Compound, Space group, Theory, Remark, Result
LuYO3, P3m1, BLYP, -, cell volume 67.92 Å³; number of formula units Z 1
Nb3TaMo4, P4/mmm, DFT (LDA), -, volume of the conventional unit cell 128.3 Å³; number of atoms in the cell 8; volume per atom 16.04 Å³
Ba5CuC2O2, C2/m, DFT-r2SCAN, -, conventional cell volume (Z = 12) 3300 Å³; volume per atom 27.50 Å³
HfAuCd2, F-43m, DFT-HSE06, -, unit-cell volume (Z = 4) 314.1 Å³
NaLiS2, P-3m1, MACE-MPA-0+D3(BJ) (machine-learned potential), -, volume of the conventional unit cell 295.2 Å³; number of formula units Z 4
RbCu2VS4, Ama2, DFT-PBE, -, unit-cell volume (Z = 4) 767.7 Å³
O3-type sodium thiochromite, -, PET-OMat-S (machine-learned potential), -, "unit cell volume (hexagonal axes, 12 atoms) 217.0 Å³; volume per atom 18.08 Å³"
KLuS2, R-3m, DFT-r2SCAN, -, cell volume (hexagonal axes) 296.3 Å³; number of formula units Z 3
La2TiNbO3N3, Pm, DFT-HSE06, -, volume of the conventional unit cell (Z = 2) 254.6 Å³; volume per atom 12.73 Å³
α-SrSiO3, C2/c, DFT-PBEsol, -, unit-cell volume (60 atoms) 885.0 Å³
Zn2Ti3O8, Cmc21, DFT-r2SCAN, -, conventional cell volume (52 atoms) 563.2 Å³; volume per atom 10.83 Å³
CuTl3P2Te2, P-4m2, DFT-PBEsol, -, unit cell volume 231.2 Å³; number of atoms in the cell 8
PbIBr2, C2/m, r2SCAN+D3(BJ), -, conventional cell volume (Z = 4) 706.2 Å³
half-Heusler ZrCoAs, -, DFT-r2SCAN, -, volume of the unit cell (Z = 4) 195.5 Å³; volume per atom 16.29 Å³
huntite-type terbium aluminium borate, -, DFT-r2SCAN, -, volume of the conventional unit cell (hexagonal axes) 540.6 Å³; number of atoms in the cell 60; volume per atom 9.010 Å³
Pb2Y2ZnW2O12, R-3, MACE-MPA-0+D3(BJ) (machine-learned potential), -, "conventional cell volume (hexagonal axes, Z = 3) 733.2 Å³"
Cd2Zn2SeTe3, P3m1, BEEF-vdW, -, conventional cell volume 256.9 Å³; number of formula units Z 1
Mn4GeTe5, R-3m, PET-OMat-S (machine-learned potential), not the ground state, "unit cell volume (hexagonal axes, 30 atoms) 745.5 Å³"
Cs2Ag2ZrSe4, C222, r2SCAN+rVV10, -, cell volume 563.2 Å³; number of formula units Z 2; volume per atom 31.29 Å³
CuGaC4N4, P-43m, DFT-PBEsol, -, cell volume 194.7 Å³; number of formula units Z 1; volume per atom 19.47 Å³
PbPd3O6, Cmmm, DFT-r2SCAN, -, volume of the conventional unit cell (20 atoms) 245.6 Å³
LaTcAsO, P4/nmm, DFT-r2SCAN, -, unit-cell volume (8 atoms) 147.9 Å³
LaRh, P2_13, r2SCAN+rVV10, -, unit-cell volume 193.5 Å³; number of atoms in the cell 8; volume per atom 24.19 Å³
Cs3TlF6, P21/c, DFT-r2SCAN, -, unit-cell volume (20 atoms) 471.8 Å³; volume per atom 23.59 Å³
Na18MnV5Cl36, P-1, DFT-HSE06, -, cell volume 1390 Å³; number of formula units Z 1
Ba2Fe5O8(BO3), P3, DFT-HSE06, -, cell volume 249.7 Å³; number of formula units Z 1
Pb2TiTaO6, P4/mmm, DFT-PBE, -, unit cell volume 132.3 Å³; number of formula units Z 1; volume per atom 13.23 Å³
NaAl4W3Re4O27, Pc, DFT-r2SCAN, -, unit-cell volume 1014 Å³; number of atoms in the cell 78
potassium calcium triiodide, R-3, DFT-PBEsol, -, volume of the unit cell (hexagonal axes) 1308 Å³; number of formula units Z 6
ZnAs2, P21/c, optB86b-vdW, -, volume of the conventional unit cell (24 atoms) 564.2 Å³
Si2ICl, P3m1, r2SCAN+rVV10, -, volume of the conventional unit cell 111.8 Å³; number of formula units Z 1
K2CdZnP2, Pmma, r2SCAN+rVV10, -, cell volume 305.9 Å³; number of atoms in the cell 12